At the r²SCAN level, intermetallic Mg3Ca (space group Fm-3m, no. 225) shows a density of states within about 0.2 eV of the Fermi level of 0.530 states/eV per atom, a mean Fermi velocity of 6.757 10⁵ m/s, a Drude plasma energy (mean over directions) of 5.006 eV and a resistivity times mean free path, ρλ (mean over directions) of 15.16 10⁻¹⁶ Ω m².
According to r²SCAN, Rb5SiO4(OH) (space group C2/m, no. 12) has a bulk modulus of 33 GPa.
According to HSE, SrGdO(BO3) (space group Pnma, no. 62) has a calculated band gap of 5.7 eV.
According to r²SCAN+rVV10, CH5MnO4P (space group Pnma, no. 62) has a nearest neighbours (H–O) of 0.97 Å, a nearest neighbours (H–C) of 1.09 Å, a nearest neighbours (P–O) of 1.51 Å and a nearest neighbours (Mn–O) of 2.11 Å.
At the r²SCAN+rVV10, with faces that a learned potential relaxed and DFT didn't level, sodium zinc gallium selenide (NaZn3GaSe5) (space group P2_13, no. 198) shows a formation energy of a 5 nm particle, from slabs that a learned potential relaxed and DFT didn't of -0.781 eV per atom.
According to r²SCAN+U+rVV10, RbMnGeBr5 (space group C2/c, no. 15) has a calculated least direct gap of 2.82 eV.
According to r²SCAN, intermetallic Pt9AuAl2 (space group P4/mmm, no. 123) has a permittivity at 633 nm (ε1) of -7.2 and a permittivity at 633 nm (ε2) of 32.
According to r²SCAN, Ba3MoO5 (space group I4/mcm) has a largest atomic moment of 0.82 μB, a magnetisation of 0.00 T and a lead of parallel spins over the best other order of -3 meV per magnetic atom.
According to r²SCAN with HSE06 band edges, the point defect F_O in Aurivillius-phase SrBi2Ta2O9 (space group Cmc2_1, no. 36) (Wyckoff position 4a at (0, 0.21, 0.48), chemical potentials most favourable to the defect) (remark: further charges may be stable) has a formation energy with Fermi level at valence band top (charge +1) of -2.49 eV and a formation energy with Fermi level at valence band top (charge 0) of 1.26 eV.
At the r²SCAN level, Sr5Cu2O8 (space group I4/mmm) shows a calculated band gap of 0.8 eV.
At the r²SCAN level, hafnium tin oxide (Hf3SnO8) (space group P1, no. 1) shows a volume of 12 Å³/atom.
At the GGA-PBEsol level, iron cobalt boride (Fe4CoB3) (space group I4/mcm, no. 140) shows a density of 7.77 g/cm³ and a states at Fermi level of 0.89 per eV per atom.
According to r²SCAN+rVV10, sodium strontium niobium selenide (Na3Sr2NbSe6) (space group C2/m, no. 12) has a quadrupole coupling size (Nb) of 25.5 MHz and a highest NQR line (Nb) of 4.18 MHz.
According to GGA-PBEsol, intermetallic MgAu2AgAl2 (space group P-3m1, no. 164) has a lowest optical phonon at the zone centre (negative if imaginary) of 59.19 cm⁻¹, a resistivity from phonons at 300 K (in the basal plane) of 7.168 μΩ cm, a resistivity from phonons at 300 K (along c) of 9.526 μΩ cm, an electron-phonon coupling constant λ of 0.354 and an electrons' mean free path at 300 K of 14.89 nm.
According to r²SCAN, hafnium vanadium indium carbide (HfVInC) (space group P6_3mc, no. 186) has an electrons per atom (filled shells, Hf 5d) of 3.0, an electrons per atom (filled shells, V 3d) of 3.8, a band centre from the Fermi level (filled shells, V 3d) of -2.22 eV, an electrons per atom (filled shells, In 5s) of 1.1, a band centre from the Fermi level (filled shells, In 5s) of -5.73 eV and an electrons per atom (filled shells, In 5p) of 2.3.
According to r²SCAN+SOC, the point defect Mg_Li (site 1 of 3) in lithium platinum oxide (Li2PtO3) (space group C2/m, no. 12) (1 of 12 replaced) (remark: doubtful: it includes the strain energy of another functional's geometry) has a substitution energy of 0.0 eV.
According to r²SCAN, the (100) surface plane of calcium chromium rhenium oxide (Ca2CrRe2O12) (space group Pba2, no. 32) (ISPIN = 1) has a surface energy of 0.4 J/m2.
According to r²SCAN, intermetallic CdZrZn (space group P4/nmm, no. 129) has a lattice constant a of 3.107 Å, a density of 7.660 g/cm³, a mean distance to the nearest neighbour of 2.879 Å and a mean distance from Cd to its 12 nearest neighbours of 3.019 Å.
At the r²SCAN with HSE06 band edges level, the WGe2/α-Ga2O3(0001) interface (remark: this method failed its lab check) shows an electron barrier of 1.54 eV and a hole barrier of 3.08 eV.
According to vdW-DF-cx, lead tin zinc sulfide (Pb2Sn2ZnS5) (space group R3m, no. 160) has a density of states within about 0.2 eV of the Fermi level of 0.031 states/eV per atom.
According to r²SCAN, intermetallic SrIn (space group I4/mmm, no. 139) has an interband ε2 (3 eV) of 7.2 and an interband ε2 (5 eV) of 4.7.
At the MACE-MPA-0 (machine-learned potential) level, strontium zinc oxide (Sr2ZnO3) (space group Immm, no. 71) shows a lowest optical phonon at the zone centre (negative if imaginary) of 95.71 cm⁻¹.
According to r²SCAN, samarium rhodium germanide (SmRhGe) (space group Pnma, no. 62) has a colour CIELAB (L*) of 74, a colour CIELAB (a*) of -2, a colour CIELAB (b*) of 2 and a colour CIELAB (C*) of 3.
At the r²SCAN with HSE06 band edges level, the point defect Mg_Cu in copper mercury indium sulfide (CuHg2InS4) (space group Pmn2_1, no. 31) (at the chemical potential limit most favorable to the defect) shows a formation energy with Fermi level in mid gap of -0.15 eV.